Within HSE06+D3(BJ), In4SeS3 [Cm] (+1% biaxial strain in the (100) plane) is found to have a lowest ω_opt(Γ) (< 0 if imaginary) of 47.04 1/cm.
Within r2SCAN, the TiCr2SiB4(103) surface [Pmmm] is found to have a surface energy of 2.29 J/m^2.
CsPtUTe3 [Cmcm] was studied in r²SCAN+rVV10, where its volume equals 33.6 Å3/atom.
Within r2SCAN, TiNbCo2 [P4/mmm] is found to have a magnetization of 0.61 T and a DOS spin polarization at E_F of 64 %.
Within phonons at Γ and the response to a field (r²SCAN), Ba2SiAs4 [I-42d] (temperature: 300, bands: hse06, carriers: electrons, doping: 19) is found to have a zero-frequency dielectric constant ε(0) given to AMSET of 18.1 and an effective POP energy of 15 meV.
Within r²SCAN+U, rhombohedral double perovskite lanthanum nickel manganite is found to have a volume of 11.6 Å3/atom.
Sc2InAlC [P4/mmm] was studied in PBEsol, where its bulk modulus B_0 equals 111 GPa.
HfZrSnS6 [R3] was studied in r²SCAN+D3(BJ), where its lowest ω_opt(Γ) (< 0 if imaginary) equals 47.62 1/cm.